Sr2PtIrN2 (strontium platinum iridium nitride) (Pmmm) / r²SCAN / bare Drude plasma energy 5.17 eV / minimum unscreened ħω_p over polarizations 1.41 eV / lowest plasmon energy 13.51 eV / localized surface plasmon resonance quality factor −ε1/ε2 at 633 nm 0.15 / absorptance averaged over the solar spectrum in the opaque limit 46 %
CeSF (P4/nmm), 600 K / r²SCAN / median mean free path (MFP) of heat-conducting phonons 8.9 nm / median phonon group velocity (heat-carrying modes) 2.6 km/s / κ-weighted median phonon relaxation time 3.2 ps
Ca2Al2O5 (calcium aluminum oxide) (Fmmm), Zn on the Al site (ZnAl) (4-fold site), 1 in every 8 substituted / PBEsol / energy of substitution 5.41 eV
ordered Ba0.75Sr0.25Ag (Pm) / r²SCAN / second-order elastic constant C46 -0.2 GPa
Mn2OF3 (Imma) / r2SCAN+U / second-order elastic constant C11 225 GPa / second-order elastic constant C12 107 GPa / second-order elastic constant C13 102 GPa / second-order elastic constant C22 199 GPa / second-order elastic constant C23 47.8 GPa / second-order elastic constant C33 223 GPa
CrGeAsO (Pmc21) / r²SCAN / DOS at EF 0.34 per eV per atom
Bi3Al5O12 (bismuth aluminum oxide) (Ia-3d) / r²SCAN / frequency of the strongest IR mode 414 cm^-1 / IR intensity of the most intense mode 3733 km/mol / total infrared absorption intensity 18849 km/mol / frequency of the highest polar LO mode 800 cm^-1
V2WO8 (vanadium tungsten oxide) (P2_1/c), temperature: 300 / Boltzmann equation in r2SCAN+U / r2SCAN+U BTE lattice thermal conductivity κ_lat at 300 K, averaged over x, y and z 2.11 W/mK / smallest principal value of the lattice thermal conductivity tensor at 300 K from the Boltzmann transport equation with r²SCAN+U 1.53 W/mK / ratio of maximum to minimum directional lattice thermal conductivity at 300 K from the Boltzmann transport equation with r2SCAN+U 1.60 / mean phonon Γ/ω (r2SCAN+U, 300 K) 3.6 % / proportion of κ_lat carried by intermode tunnelling at 300 K calculated with r2SCAN+U 36 %